Simulation summary

| compound | symmetry | system | theory | result |
|---|---|---|---|---|
| RhIrZn6 | Pmm2 | - | r²SCAN | interband imaginary permittivity ε″ at 0.5 eV 54; interband imaginary permittivity ε″ at 0.75 eV 44; interband imaginary permittivity ε″ at 1 eV 31; interband imaginary permittivity ε″ at 1.25 eV 25; interband imaginary permittivity ε″ at 1.5 eV 19; interband imaginary permittivity ε″ at 2 eV 19 |
| tetragonal intermetallic Ti<sub>3</sub>TaIn<sub>2</sub> | P4/mmm, No. 123 | - | r²SCAN | average atomic basin volume of titanium from Bader analysis 13.0 Å^3; average atomic basin volume of tantalum from Bader analysis 22.7 Å^3; average atomic basin volume of indium from Bader analysis 25.0 Å^3 |
| orthorhombic PbSi<sub>7</sub>C<sub>2</sub>Ge<sub>6</sub> | Imm2, No. 44 | uniaxial strain ∥ [001]: -0.8% | PBEsol | calculated band-gap energy 0.0 eV |
| Ta2WSiC4 | P3m1 | +0.75% biaxial strain in the (0001) plane | r²SCAN | density of states N(E) averaged over approximately E<sub>F</sub> ± 0.2 eV 0.463 states/eV per atom; strain energy 1.502 meV atom⁻¹; direction-averaged in-plane stress σ<sub>ip</sub> (positive for tension) 2.446 GPa |